Simulation summary

According to r2SCAN+rVV10, C5H9N2O8Yb (space group #20) has a formation energy relative to the convex hull of 122 meV per atom, a cohesive energy per atom of 4.81 eV/atom, a crystallographic density Dx of 2.66 g/cm^3 and a ΔEf with SOC of -1.048 eV/atom.
According to r2SCAN, CuZnPtO4 (space group #74) has a formation energy relative to the convex hull of 2 meV per atom, a cohesive energy per atom of 4.17 eV/atom, a crystallographic density Dx of 8.29 g/cm^3 and a ΔEf with SOC of -0.982 eV/atom.
At the r2SCAN+rVV10 level, Ba2GeS4 (space group #11) shows a formation energy relative to the convex hull of 0.0 meV per atom, a cohesive energy per atom of 4.71 eV/atom and a crystallographic density Dx of 4.13 g/cm^3. As measured, Ba2GeS4 (orthorhombic, Pnma) has a density of 4.185 g/cm³ (calculated from X-ray cell).
At the r2SCAN level, orthorhombic bismuth titanate (space group #41) shows a formation energy relative to the convex hull of 0.0 meV per atom, a cohesive energy per atom of 5.30 eV/atom, a crystallographic density Dx of 7.93 g/cm^3 and a ΔEf with SOC of -2.187 eV/atom. Measurements on it find a density of 7.85 g/cm³ (orthorhombic).
According to r2SCAN+rVV10, Sr8RhZn2 (space group #12) has a formation energy relative to the convex hull of 90 meV per atom, a cohesive energy per atom of 2.32 eV/atom and a crystallographic density Dx of 3.27 g/cm^3.
According to r2SCAN, Rb4PbU3O12 (space group Im-3m) has a formation energy relative to the convex hull of 0.0 meV per atom, a cohesive energy per atom of 5.63 eV/atom, a crystallographic density Dx of 7.12 g/cm^3 and a ΔEf with SOC of -2.827 eV/atom.
According to r2SCAN+rVV10, K3Sr3AlP4 (space group #186) has a formation energy relative to the convex hull of 0.0 meV per atom, a cohesive energy per atom of 3.39 eV/atom and a crystallographic density Dx of 2.81 g/cm^3.
According to r2SCAN+U, PbNi2GeO6 (space group #146) has a formation energy relative to the convex hull of 65 meV per atom, a crystallographic density Dx of 7.66 g/cm^3 and a ΔEf with SOC of -1.340 eV/atom.
According to r2SCAN+U+rVV10, CsNa2TiCl6 (space group #1) has a formation energy relative to the convex hull of 73 meV per atom and a crystallographic density Dx of 2.72 g/cm^3.
At the r2SCAN level, CsK2MnH6 (space group #139) shows a formation energy relative to the convex hull of 45 meV per atom, a cohesive energy per atom of 2.16 eV/atom and a crystallographic density Dx of 2.85 g/cm^3.
According to r2SCAN+rVV10, Rb2CaPbSb2 (space group Ibam) has a formation energy relative to the convex hull of 27 meV per atom, a cohesive energy per atom of 2.77 eV/atom, a crystallographic density Dx of 4.57 g/cm^3 and a ΔEf with SOC of -0.666 eV/atom.
According to r2SCAN+rVV10, BaMgCdCl6 (space group #163) has a formation energy relative to the convex hull of 41 meV per atom, a cohesive energy per atom of 3.66 eV/atom and a crystallographic density Dx of 3.21 g/cm^3.
At the r2SCAN+U level, K2Cu(SeO3)2 (space group C2/m) shows a formation energy relative to the convex hull of 0.0 meV per atom and a crystallographic density Dx of 3.96 g/cm^3.
At the r2SCAN+U level, thallium cobaltinitrite (Tl3Co(NO2)6) (space group #202) shows a formation energy relative to the convex hull of 97 meV per atom, a crystallographic density Dx of 5.12 g/cm^3 and a ΔEf with SOC of -0.520 eV/atom.
At the r2SCAN level, Li3Ce3HfS8 (space group #166) shows a formation energy relative to the convex hull of 47 meV per atom, a cohesive energy per atom of 5.12 eV/atom, a crystallographic density Dx of 4.21 g/cm^3 and a ΔEf with SOC of -2.011 eV/atom.
At the r2SCAN+U+rVV10 level, RbMnAcBr6 (space group P-31c) shows a formation energy relative to the convex hull of 96 meV per atom, a crystallographic density Dx of 4.12 g/cm^3 and a ΔEf with SOC of -1.844 eV/atom.
At the r2SCAN level, Rb3Li2AuF9 (space group P-3m1) shows a formation energy relative to the convex hull of 30 meV per atom, a cohesive energy per atom of 3.56 eV/atom, a crystallographic density Dx of 4.66 g/cm^3 and a ΔEf with SOC of -2.452 eV/atom.
According to r2SCAN+rVV10, CsAgS4 (space group #19) has a formation energy relative to the convex hull of 4 meV per atom, a cohesive energy per atom of 3.20 eV/atom and a crystallographic density Dx of 3.79 g/cm^3.
According to r2SCAN, Li2CuPtO4 (space group P2/m) has a formation energy relative to the convex hull of 41 meV per atom, a cohesive energy per atom of 4.28 eV/atom, a crystallographic density Dx of 7.24 g/cm^3 and a ΔEf with SOC of -1.284 eV/atom.
At the r2SCAN+rVV10 level, CaCe2Br6 (space group #12) shows a formation energy relative to the convex hull of 31 meV per atom, a cohesive energy per atom of 4.25 eV/atom and a crystallographic density Dx of 4.46 g/cm^3.
According to r2SCAN, Mg4B6O12S (space group I-43m) has a formation energy relative to the convex hull of 0.0 meV per atom, a cohesive energy per atom of 6.20 eV/atom and a crystallographic density Dx of 2.83 g/cm^3.
At the r2SCAN+rVV10 level, C4H5N2SCl (space group #63) shows a formation energy relative to the convex hull of 220 meV per atom, a cohesive energy per atom of 4.50 eV/atom and a crystallographic density Dx of 1.51 g/cm^3.
At the r2SCAN level, KPt2F11 (space group #72) shows a formation energy relative to the convex hull of 16 meV per atom, a cohesive energy per atom of 3.21 eV/atom, a crystallographic density Dx of 4.42 g/cm^3 and a ΔEf with SOC of -1.691 eV/atom.
At the r2SCAN+rVV10 level, Tl3U2VSe6 (space group #12) shows a formation energy relative to the convex hull of 23 meV per atom, a cohesive energy per atom of 4.43 eV/atom, a crystallographic density Dx of 8.03 g/cm^3 and a ΔEf with SOC of -1.034 eV/atom.
At the r2SCAN+rVV10 level, zinc pertechnetate (ZnTc2O8) (space group #164) shows a formation energy relative to the convex hull of 0.0 meV per atom, a cohesive energy per atom of 4.96 eV/atom and a crystallographic density Dx of 3.88 g/cm^3.
According to r2SCAN+rVV10, C17H23NO4 (space group #1) has a formation energy relative to the convex hull of 204 meV per atom, a cohesive energy per atom of 4.67 eV/atom and a crystallographic density Dx of 1.42 g/cm^3.
At the r2SCAN level, ordered Ba0.5Ca0.5Zn (space group #26) shows a formation energy relative to the convex hull of 51 meV per atom, a cohesive energy per atom of 1.95 eV/atom and a crystallographic density Dx of 3.97 g/cm^3.
According to r2SCAN+rVV10, RbK3In2Br6 (space group C2/m) has a formation energy relative to the convex hull of 37 meV per atom, a cohesive energy per atom of 3.02 eV/atom and a crystallographic density Dx of 3.50 g/cm^3.
At the r2SCAN level, CdAmTiSbO7 (space group #74) shows a formation energy relative to the convex hull of 0.0 meV per atom, a cohesive energy per atom of 5.26 eV/atom, a crystallographic density Dx of 7.75 g/cm^3 and a ΔEf with SOC of -2.491 eV/atom.
At the r2SCAN+U level, Cs2MnF5 (space group #123) shows a formation energy relative to the convex hull of 0.0 meV per atom and a crystallographic density Dx of 3.97 g/cm^3.
According to r2SCAN+U, BaIn2TiF8 (space group #10) has a formation energy relative to the convex hull of 127 meV per atom and a crystallographic density Dx of 4.27 g/cm^3.
According to r2SCAN, CaTeO3 (space group P21/c) has a formation energy relative to the convex hull of 15 meV per atom, a cohesive energy per atom of 4.69 eV/atom, a crystallographic density Dx of 4.19 g/cm^3 and a ΔEf with SOC of -2.109 eV/atom. Measurements on CaTeO3 (phase not stated) find a formation enthalpy of -1123 kJ/mol.